Computed values

When Hf₇ZrSi₂C₄ in #8 is calculated with r2SCAN meta-GGA, the mean interatomic distance between hafnium and its 2 nearest neighbouring atoms is 2.302 Å.